compound	space group	case	functional	remark	result
rhombohedral Fe4Zn	R-3m	(20-25) slab	r2SCAN	-	surface formation energy 2.14 J/m²
tetragonal Cr5B3 (112)/rhombohedral Bi2GeTe4 (0001)	-	-	r2SCAN+rVV10 with HSE06 band edges	this method failed a lab check: a barrier's change between two metals on one substrate	EF − Ev at the interface 0.430 eV
cubic Ta2Ni3CuAl2	Pn-3m	-	r2SCAN	-	compression modulus 203 GPa
a-Hf0.42Al0.4Zr0.18O1.8	-	-	r2SCAN+rVV10	a learned potential made the glass	mass density 6.667 g/cc; elastic modulus 148.076 GPa; mean cationic coordination number ⟨CN⟩ 5.791; mean bond distance 2.022 Å; formation energy per atom -3.532 eV/atom
hexagonal Fe3GaGe2	P6/mmm	(10-10) slab, FeGa termination above Ge	r2SCAN	-	E_vac − EF 4.48 eV
monoclinic Ba2GaSnP	P2_1/m	-	r2SCAN+rVV10	-	E_form -0.94 eV/atom
IrRhPt10	C2/m	-	PBEsol	-	lowest optical phonon frequency at Γ (imaginary shown as negative) 84.73 cm⁻¹
tetragonal Mg2HgZn2Se5	I-4m2	absolute temperature 300 K	r2SCAN+rVV10	-	median vg of heat-carrying phonons along the direction of lowest κ 2.0 km s⁻¹; median τph (heat carriers, lowest-κ direction) 150 ps
KIrSe2	P-3m1	-	SevenNet-l3i5 (machine-learned potential)	-	lowest optical phonon frequency at Γ (imaginary shown as negative) 80.80 cm⁻¹
orthorhombic Ti12SnBi3	Pmmm	-	r2SCAN	-	occupation n_3d per Ti atom 3.0; band center ε_3d − EF of occupied Ti states -1.27 eV; occupation n_5s per Sn atom 1.3; band center ε_5s − EF of occupied Sn states -8.39 eV; occupation n_5p per Sn atom 3.4; band center ε_5p − EF of occupied Sn states -3.05 eV
CsBeP	P4/nmm	-	r2SCAN+rVV10	-	product of resistivity and electron mean free path along the least favourable axis 158 ×10⁻¹⁶ Ω m²
HfZr2N2	Immm	-	HSE06	-	lowest optical phonon frequency at Γ (imaginary shown as negative) 125.5 cm⁻¹
cubic MgCo2O4	Fd-3m	-	r2SCAN+U	-	compression modulus 215 GPa
Rb2Li4Gd4S9	C2/m	-	r2SCAN	-	electron effective mass m* 0.95 m_e
hexagonal Ti10Sn3Sb3	P-62m	(10-10) slab	r2SCAN+rVV10	-	E_vac − EF 4.49 eV
monoclinic Ag2In2Se3S	C2	Sn_In center	DD-RSH-CAM	-	trap level Et − Ev (+1/0) 1.54 eV; trap depth Ec − Et (+1/0) 0.01 eV
tetragonal Ca4Zr3O10	I4/mmm	-	rigid-ion Morse (force field)	-	volume 14.2 Å³ per atom
rhombohedral Cs2NpTa3O12	R-3m	-	r2SCAN	-	average Bader charge of Cs 0.92 e; average Bader charge of Np 2.99 e; average Bader charge of Ta 3.06 e; average Bader charge of O -1.17 e
Mn6ZnP4	P-6m2	-	r2SCAN	-	average Bader volume of Mn 10.8 Å3; average Bader volume of Zn 13.0 Å3; average Bader volume of P 17.4 Å3
orthorhombic MnFe3Co3	Fmm2	-	PBEsol	-	compression modulus 215 GPa
hexagonal CaNi3AgB	P6/mmm	-	r2SCAN	-	main component Vzz of the EFG tensor at Ni -2.64 ×10²¹ V/m²; quadrupole asymmetry parameter for nickel 0.67; Ni quadrupolar coupling constant CQ (absolute value) 10.4 MHz; highest Ni NQR frequency 5.55 MHz; main component Vzz of the EFG tensor at Ag -12.8 ×10²¹ V/m²; quadrupole asymmetry parameter for silver 0.00
hexagonal La3BeVS7	P6_3	-	r2SCAN	-	mean phonon frequency 213 cm⁻¹; first-moment Debye temperature 409 K; largest phonon band gap 133 cm⁻¹; zero-point energy (ZPE) 39.6 meV atom⁻¹; isochoric specific heat capacity (298 K) 0.384 kJ/(kg K)
Cu13Ga2	P-1	-	r2SCAN	-	product of resistivity and electron mean free path along the least favourable axis 9.56 ×10⁻¹⁶ Ω m²
AuIn2 (111)/monolayer titanium trisulfide	-	-	r2SCAN+rVV10 with HSE06 band edges	this method failed a lab check: a barrier's change between two contacts, against spectra	Ec − EF at the interface 0.171 eV; EF − Ev at the interface 0.944 eV